Simulation summary

PdGaO₂ (No. 194) / PBEsol / cell volume V: 89.70 Å³ / number of formula units Z: 2
L21 Mn₂VGa / AM05 / cell volume V (16 atoms): 187.8 Å³ / volume per atom: 11.74 Å³
AuCrSe₂ (No. 160) / HSE12s / cell volume V (hexagonal axes, 12 atoms): 253.6 Å³
hexagonal close-packed lutetium / PBE / cell volume V (2 atoms): 58.01 Å³
TaWN₂ (No. 25) / MACE-MPA-0 (machine-learned potential) / cell volume V (Z = 1): 41.27 Å³ / volume per atom: 10.32 Å³
Ag₁₂Au₁₇ (No. 217) / r²SCAN / cell volume V (58 atoms): 1031 Å³
La₂Pd₂Cd (No. 127) / PBEsol / cell volume V: 237.3 Å³ / number of formula units Z: 2
ZrMoN2 (P-6m2) / PET-MAD-S 1.6 (machine-learned potential) / cell volume V (Z = 1): 43.36 Å³
Ti₁₀Zn₈InGa (No. 139) / SG4 / cell volume V (40 atoms): 612.1 Å³
Tm₄N₂S₃ (No. 12) / r²SCAN / cell volume V: 362.2 Å³ / number of formula units Z: 2 / volume per atom: 20.12 Å³
aluminum orthoborate (No. 15) / r²SCAN / cell volume V (Z = 8): 425.6 Å³
PtCuGa₂ (No. 119) / HSE06 / cell volume V (Z = 2): 113.3 Å³
KHI2 (I4/mcm) / SevenNet-0 (machine-learned potential) / cell volume V: 621.7 Å³ / number of formula units Z: 4
tetragonal BaC2 (I4/mmm) / r2SCANh / cell volume V: 138.5 Å³ / number of formula units Z: 2
Ti₃TaSi₂ (No. 65) / PBEsol / cell volume V: 181.3 Å³ / number of formula units Z: 2 / volume per atom: 15.10 Å³
BaPdO₃ (No. 186) / PBEsol / cell volume V: 147.8 Å³ / number of formula units Z: 2 / volume per atom: 14.78 Å³
KLi4NBr2 (R-3m) / r²SCAN / cell volume V (hexagonal axes, 24 atoms): 437.9 Å³
CaLaAlO4 (I4mm) / PBE / cell volume V (14 atoms): 173.6 Å³
Ga₅AlP₄As₂ (No. 156) / GFN1-xTB (tight binding) / cell volume V: 286.3 Å³ / number of atoms in the cell: 12
RbV3O8 (P21/m) / r²SCAN / cell volume V: 332.4 Å³ / number of formula units Z: 2 / volume per atom: 13.85 Å³
YInHfTe₅ (No. 62) / r2SCAN+rVV10 / cell volume V (Z = 4): 1069 Å³
ordered AlP₀.₄As₀.₆ (No. 119) / PBEsol / cell volume V: 438.0 Å³ / number of atoms in the cell: 20
3R-tungsten disulfide / GFN1-xTB (tight binding) / cell volume V (hexagonal axes): 152.6 Å³ / number of formula units Z: 3 / volume per atom: 16.95 Å³
Pb₂MgMoO₆ (No. 87) / PBE / cell volume V: 258.2 Å³ / number of formula units Z: 2